Calculated properties

[r2SCAN+D3(BJ)] 1T-SiTe2 [P-3m1], -1.2% uniaxial strain along [1-100]: lattice constant a = 3.752 Å, lattice constant c = 6.745 Å, density = 5.665 g/cm³, mean distance to the nearest neighbour = 2.699 Å, shortest distance from Si to its first shell of neighbours = 2.699 Å, longest distance from Si to its first shell of neighbours = 2.710 Å; vs experimental value: unstrained SiTe2 (CdI2 type, P-3m1): density 4.39 g/cm³ (pycnometry)
[DFT (r2SCAN)] Sc2SiGeSe6 [R3, #146], -4.5% (0001) biaxial strain, out-of-plane dimension fixed: calculated band gap = 0.98 eV
[hybrid DFT (HSE06)] Hf2Ge [I4/mcm, #140], Ta_Hf, substituted fraction x = 1/16: density of states within about 0.4 eV of the Fermi level = 0.285 states/eV per atom
[r2SCAN+rVV10 shifted to the HSE06 gap] Hg(ClO4)2·6H2O [P-3m1, #164]: refractive index at long wavelengths = 1.57, electronic permittivity = 2.47, refractive index at 589 nm = 1.58, birefringence at long wavelengths = 0.025, birefringence at 589 nm = 0.023, Abbe number = 68; vs experimental value: Hg(ClO4)2(H2O)6 (phase not stated): refractive index 1.511 (at 589 nm, in the basal plane)
[HSE06 + SOC] P2TeSe6 [R3, #146], hole transport: Seebeck coefficient at 300 K (doping 1e+18 per cm³) = 618 μV/K, Seebeck coefficient at 300 K (doping 1e+19 per cm³) = 420 μV/K, Seebeck coefficient at 300 K (doping 1e+20 per cm³) = 228 μV/K, Seebeck coefficient at 300 K (doping 1e+21 per cm³) = 83 μV/K
[DFT (r2SCAN)] NaZn(CO3)(OH) [Pc, #7]: quadrupole coupling size (Zn) = 16.3 MHz, highest NQR line (Zn) = 4.45 MHz, field gradient Vzz (H) = 3.37 ×10²¹ V/m², field gradient's asymmetry (H) = 0.04, quadrupole coupling size (H) = 0.233 MHz, highest NQR line (H) = 0.177 MHz
[DFT (r2SCAN)] niobium arsenide [I4_1md, #109], dilute-limit Ga incorporation (remark: it replaces As; with a chemical potential of -1.25 eV for the replaced atom): heat of solution from its element = 0.82 eV
[r2SCAN + SOC] AlIrRuHf [F-43m, #216], hole transport (remark: The undoped crystal's own electrons and holes change the coefficient by 10 μV/K or more up to 10¹⁹ per cm³ at 300 K, up to 10¹⁹ at 600 K and up to 10²⁰ at 900 K, and the second set's often at heavier doping and lower temperature too. Those values, of which some even have their sign reversed, hang on the gap, and on giving electrons and holes the same relaxation time. HSE06 gives these bands a gap of 0.49 eV): Seebeck coefficient at 900 K (doping 1e+18 per cm³) = -18 μV/K, Seebeck coefficient at 900 K (doping 1e+19 per cm³) = -4 μV/K, Seebeck coefficient at 900 K (doping 1e+20 per cm³) = 90 μV/K
[DFT (r2SCAN)] Ga3Dy(221) surface [Pm-3m, #221]: surface energy = 0.91 J/m²
[DFT (r2SCAN)] In4Sc6S13 [C2/m, #12]: formation energy = -1.65 eV per atom
[DFT (r2SCAN)] Co3Ge7 [Im-3m, #229]: reflectance (450 nm) = 55 %, reflectance (550 nm) = 60 %, reflectance (633 nm) = 57 %, reflectance (650 nm) = 56 %
[HSEsol] ZrMgSb, film, in (100) orientation,, ~11 Å thick, indexed on the ordered crystal's axes: density of states within about 0.2 eV of the Fermi level = 0.326 states/eV per atom
[DFT (r2SCAN)] Sc(OH)3 [R-3]: elastic constant (C15) = -2.5 GPa
[DFT-PBEsol] Cd3Ni6V2Ta [Cmmm, #65]: lowest optical phonon at the zone centre (negative if imaginary) = 92.07 cm⁻¹
[DFT (r2SCAN)] MnKSe2 [I-4m2, #119]: lowest optical phonon at the zone centre (negative if imaginary) = 75.08 cm⁻¹
[r2SCAN with HSE06 band edges] LiSi2N3 [Cmc2_1, #36], Al_Si (remark: further charges may be stable): transition level above valence band (0/-1) = 1.29 eV, transition level below conduction band (0/-1) = 5.21 eV